* trigonal Sc<sub>2</sub>Ge<sub>2</sub>SeS<sub>4</sub> (P3m1, #156): LDA unit cell volume 178.1 Å³, number of formula units Z 1, volume per atom 19.79 Å³